DFT results

MgNiGe2O6 [C2/c, #15] was studied in HSE, where its largest magnitude of the magnetisation integrated over one Ni-centred atomic sphere equals 1.72 μB.

MnRh6Zn [P4/mmm] was studied in r²SCAN, where its EFG V_zz (Mn) equals -0.04 ×10²¹ V/m², its EFG V_zz (Zn) equals 0.28 ×10²¹ V/m², its Zn-site field-gradient asymmetry parameter equals 0.00, its Zn quadrupolar coupling constant C_Q (absolute value) equals 0.836 MHz and its highest nuclear quadrupole resonance frequency of zinc equals 0.251 MHz.

C8H4F4N2O4 [C2/c, #15] was studied in r²SCAN+rVV10, where its hole effective mass along c equals 2.7 m₀ and its effective mass of holes in the b direction equals 49 m₀.

Within r²SCAN with HSE06 band edges, V_{S} in corundum-type In2S3 (in the growth that favours it most) is found to have a ΔH_f (E_F = E_VBM + E_g/2) of -0.38 eV.

Within r²SCAN with HSE06 band edges, Li_{Be} in B3 BeS (in the growth that favours it most) (remark: further charges may be stable) is found to have a formation energy in the +1 charge state with the Fermi level at the valence band maximum of 2.08 eV, a formation energy in the 0 charge state with the Fermi level at the valence band maximum of 1.49 eV and a formation energy in the -1 charge state with the Fermi level at the valence band maximum of 2.43 eV.

ScTaCo2Sb2 [Pmn21, #31] was studied in r²SCAN, where its low-frequency dielectric constant equals 25.5.

The (001) face of BaTeS3 [Pnma, #62] (22.0 Å film) was studied in r²SCAN, where its E_vac − E_VBM equals 5.06 eV.

Within r²SCAN with HSE06 band edges, Li_{Mg} in olivine-type Mg2SiSe4 (site 4c at 0.23 0.25 0.49, in the growth that favours it most) (remark: further charges may be stable) is found to have a ΔH_f (E_F = E_VBM + E_g/2) of -0.25 eV.

C14H12F2MgO6 [P21/c, #14] was studied in r²SCAN+rVV10, where its shear modulus equals 7.2 GPa, its Young's modulus E equals 19.0 GPa, its ν equals 0.32, its volumetric mass density equals 1.65 g/cm³, its bulk modulus B equals 15.5 GPa and its A^U equals 2.9.

ZnCoO2 [Pmmm, #47] was studied in r²SCAN (remark: doubtful), where its m_h* (harmonic average over directions) equals 2.325 m₀.

Cu3FeSe4 [Pmn21] was studied in r²SCAN (remark: metallic, and in good metals electrons carry most of the heat), where its Pugh's ratio B/G equals 4.10, its longitudinal elastic wave velocity (v_l) equals 4.08 km s⁻¹, its S-wave velocity V_S equals 1.75 km s⁻¹, its average elastic wave velocity v_m equals 1.98 km s⁻¹, its Debye temperature equals 215 K and its minimum phonon thermal conductivity equals 0.56 W m-1 K-1.

Within HSE, CrC [Fm-3m, #225] (+1.6% biaxial strain in the (110) plane) is found to have a minimum optical phonon frequency ω_min at the Γ point (imaginary modes negative) of 303.3 cm^-1.

Within r²SCAN, BaCaCuGeSi2 [Fmmm] is found to have a PDOS(E_F) of barium 5d orbitals per eV per atom of Ba of 0.26, a PDOS(E_F) of calcium 3d orbitals per eV per atom of Ca of 0.15, a PDOS(E_F) of copper 3d orbitals per eV per atom of Cu of 0.029, a PDOS(E_F) of germanium 4s orbitals per eV per atom of Ge of 0.009, a PDOS(E_F) of germanium 4p orbitals per eV per atom of Ge of 0.13 and a PDOS(E_F) of silicon 3p orbitals per eV per atom of Si of 0.15.

Br_{Te} in Cs2Te3 [Cmc21, #36] (site 8b at 0.25 0.33 0.85) was studied in r²SCAN+rVV10 with HSE06 band edges, where its (0/1+) thermodynamic transition level above the valence band edge equals 0.66 eV, its (0/1+) thermodynamic transition level below the conduction band edge equals 0.51 eV, its (1-/0) thermodynamic transition level above the valence band edge equals 0.98 eV and its (1-/0) thermodynamic transition level below the conduction band edge equals 0.18 eV.

amorphous Ge40Si23S37 was studied in r²SCAN+rVV10 (remark: a learned potential made the glass), where its c_v (harmonic, 100 K) equals 0.259 kJ/(kg K), its c_v (harmonic, 150 K) equals 0.346 kJ/(kg K), its c_v (harmonic, 200 K) equals 0.401 kJ/(kg K), its c_v (harmonic, 250 K) equals 0.436 kJ/(kg K), its c_v (harmonic, 300 K) equals 0.459 kJ/(kg K) and its c_v (harmonic, 400 K) equals 0.486 kJ/(kg K).

NaPu4Br10 [I4/m, #87] was studied in r²SCAN+U, where its Pu 6d electron count per atom (filled states) equals 1.3, its Pu 5f electron count per atom (filled states) equals 5.8, its centroid of the occupied Pu 5f PDOS (E_F = 0) equals -0.88 eV, its Br 4p electron count per atom (filled states) equals 5.4 and its centroid of the occupied Br 4p PDOS (E_F = 0) equals -4.75 eV.

Within r²SCAN+rVV10, Au(111) on La2SiO5(100) (X1 oxyorthosilicate structure) (remark: this method failed a lab check: a work of adhesion's change between two substrates) is found to have a work of interfacial separation per unit area of 0.79 J/m2, an interfacial work of adhesion (bounded above by 2γ of the metal) of 0.79 J/m2 and a contact angle (CA) of 111 °.

K3As4OBr2Cl4F7 [P1, #1] was studied in HSEsol, where its theoretical lowest direct bandgap equals 4.96 eV, its theoretical energy gap including spin-orbit interaction equals 4.91 eV, its volumetric mass density equals 2.75 g/cm³ and its formation energy with respect to competing phases equals 30 meV atom⁻¹.

Within r²SCAN, Fr2Mg3H8 [C2/m] is found to have a nearest-neighbour bond length d(Mg–H) of 1.92 Å and a nearest-neighbour bond length d(Fr–H) of 2.86 Å.

double perovskite LiLa2MoO6 (double counting: following, kelvin: 600) was studied in PBEsol+DMFT at 600 K, where its share of the density of states projected onto magnetic ions at the poorer gap edge in dynamical mean-field theory (0 if there is no gap or a wide band sets it) equals 0.00 %.

Within r²SCAN, SrYSi4N7 [P63mc] is found to have an effective mass of conduction electrons within the a–b plane of 0.44 m₀ and an electron effective mass m_e* along the c direction of 0.61 m₀.

Within r²SCAN, Ca2Au6Ga [P-3m1, #164] is found to have a nearest-neighbour bond length d(Au–Ga) of 2.59 Å and a nearest-neighbour bond length d(Ca–Au) of 3.13 Å.

Na2NiCl5 [P21/m, #11] was studied in r²SCAN+U+rVV10, where its energy separation to the next valence band of the same spin equals 0.00 eV.

SiH3I [P21/c, #14] was studied in r²SCAN+rVV10, where its C44 equals 4.1 GPa, its C55 equals 4.1 GPa, its C66 equals 4.7 GPa, its C15 equals 0.6 GPa, its C25 equals -1.0 GPa and its C35 equals 2.1 GPa.